crystal	symmetry	method	result
MgGaAt5	C2/m	r2SCAN+rVV10	conventional cell volume 3430 Å³; number of atoms in the cell 84
Ir2 La1 Nb1 Ta1	I-4m2	r²SCAN	cell volume V (10 atoms) 212.6 Å³